Simulation summary

Compound; Space group; Case; experiment; Theory; Remark; Result
rhombohedral NaErS2; R-3m; point defect S_{i}, in the growth that favours it most; -; r2SCAN with HSE06 band edges; -; "formation energy with Fermi level at valence band top (charge +2) 0.92 eV; formation energy with Fermi level at valence band top (charge +1) 1.22 eV; formation energy with Fermi level at valence band top (charge 0) 1.77 eV; formation energy with Fermi level at valence band top (charge -2) 7.92 eV"
tetragonal Cs5AuBr4; I4/mmm; -; -; r2SCAN+rVV10; -; "energy above hull 56 meV/atom; cohesive energy 3.02 eV/atom; density 4.19 g/cm³; formation energy with spin-orbit coupling -1.642 eV/atom"
cubic GePo3O8; Ia-3; -; -; HSE06 hybrid DFT; -; theoretical band gap 4.82 eV
cubic Sc3Ni20P6; Fm-3m; -; -; r2SCAN meta-GGA; -; "states at the Fermi level per eV per atom of its element (Sc 3d) 0.34; states at the Fermi level per eV per atom of its element (Ni 3d) 0.39; states at the Fermi level per eV per atom of its element (P 3p) 0.19"
rhombohedral Tl2CaGeCl6; R-3; -; -; r2SCAN+rVV10; -; "electron mass (in the ab plane) 1.7 m_e; electron mass (along c) 0.65 m_e"
tetragonal CuRh2Zn; I-4m2; -; -; GGA-PBEsol; -; elastic Debye temperature 351.2 K
defect chalcopyrite HgAl2Se4; I-4; Al vacancy, site 2b at 0 0 0.5; -; HSE06 hybrid DFT; further charges may be stable; "transition level above valence band (+3/+2) 0.71 eV; transition level below conduction band (+3/+2) 1.70 eV; transition level above valence band (+2/+1) 0.85 eV; transition level below conduction band (+2/+1) 1.56 eV; transition level above valence band (+1/-1) 1.43 eV; transition level below conduction band (+1/-1) 0.98 eV"
Cu (111) on an YTaO4 (010) (M′-fergusonite structure) substrate; -; -; -; r2SCAN+rVV10 with HSE06 band edges; -; electron barrier 1.20 eV
IrTe2 contact to monolayer WS2; -; -; -; r2SCAN+rVV10; -; work function of the contact 5.115 eV
Cs6Mn3Cl14; P3; -; -; r2SCAN+U+rVV10; -; energy of formation -1.85 eV per atom
monoclinic PdV2O6; C2/c; -; -; r2SCAN meta-GGA; -; "elastic constant (C11) 177 GPa; elastic constant (C12) 72.4 GPa; elastic constant (C13) 23.5 GPa; elastic constant (C22) 71.0 GPa; elastic constant (C23) 35.4 GPa; elastic constant (C33) 110 GPa"
tetragonal YZrC2; P4/mmm; on the lattice of YZrN2; -; r2SCAN meta-GGA; -; "density of states within about 0.2 eV of the Fermi level 0.389 states/eV per atom; mean Fermi velocity 6.709 10⁵ m/s; Drude plasma energy (mean over directions) 6.136 eV; Drude plasma energy (in the basal plane) 6.177 eV; Drude plasma energy (along c) 6.053 eV; resistivity times mean free path, ρλ (mean over directions) 9.347 10⁻¹⁶ Ω m²"
orthorhombic Cu2V2O7; Fdd2; -; Cu2V2O7 (β, C2/c): refractive index = 2.055 (at 589 nm); HSE06 hybrid DFT; -; "electronic permittivity 4.29; refractive index 2.07; birefringence 0.130; reflectance below the gap 0.122; electronic polarisability 17.5 Å³ per formula unit"
tetragonal PtAgIn4; P4/mmm; -; -; r2SCAN meta-GGA; -; "interband ε2 (3 eV) 7.2; interband ε2 (5 eV) 4.0"
tetragonal Sc5Zr4Ag; P4/mmm; -; -; r2SCAN meta-GGA; -; "field gradient Vzz (Ag) -4.86 ×10²¹ V/m²; field gradient's asymmetry (Ag) 0.00"
tetragonal Ti3Mn4Al; P4/mmm; double counting: fixed, bands: pbesol, kelvin: 600; -; PBEsol+DMFT at 600 K with a fixed double counting; -; magnetic ions' share of the states at the poorer edge of the gap by DMFT, taken as 0 if there is no gap or a wide band sets it 0.00 %
monoclinic NaSr2OsO6; P21/c; -; -; r2SCAN meta-GGA; -; "mean Bader basin volume (Na) 7.2 Å³; mean Bader basin volume (Sr) 16.5 Å³; mean Bader basin volume (Os) 9.2 Å³; mean Bader basin volume (O) 14.1 Å³"
tetragonal Ti3Au; P4/mmm; +2% biaxial strain in the (001) plane; -; r2SCAN meta-GGA; -; "lattice constant a 3.020 Å; lattice constant c 7.489 Å; density 8.277 g/cm³; mean distance to the nearest neighbour 2.836 Å; shortest distance from Au to its first shell of neighbours 2.848 Å; longest distance from Au to its first shell of neighbours 3.020 Å"
tetragonal NbTe4; P4/mcc; hole carriers; -; HSE06 with spin–orbit coupling; -; "Seebeck coefficient at 300 K (doping 1e+18 per cm³) -7 μV/K; Seebeck coefficient at 300 K (doping 1e+19 per cm³) -7 μV/K; Seebeck coefficient at 300 K (doping 1e+20 per cm³) -7 μV/K; Seebeck coefficient at 300 K (doping 1e+21 per cm³) -8 μV/K"
hexagonal Gd3Pt5; P-62m; -; -; r2SCAN meta-GGA; -; resistivity times mean free path along worst axis 33.4 ×10⁻¹⁶ Ω m²
monoclinic Ga2S2Te; Cc; +1.5% uniaxial strain along [100]; -; r2SCAN meta-GGA; -; theoretical smallest direct gap 2.168 eV
orthorhombic SrLa7; Immm; -; -; PET-OMAD-S (machine-learned potential); doubtful: it relaxed to a cell whose proportions differ from the given one's by over 8%; lowest optical phonon at the zone centre (negative if imaginary) -26.98 cm⁻¹
trigonal BaSr2Sb2; P-3m1; hole carriers; -; HSE06 with spin–orbit coupling; -; highest power factor over relaxation time (with a coefficient of at least 100 microvolt per K, 300 K) 5.2 ×10¹⁰ W/(m K² s)
Pd8AuSi2; Immm; -; -; r2SCAN meta-GGA; -; "mean Bader basin volume (Pd) 15.6 Å³; mean Bader basin volume (Au) 17.1 Å³; mean Bader basin volume (Si) 11.0 Å³"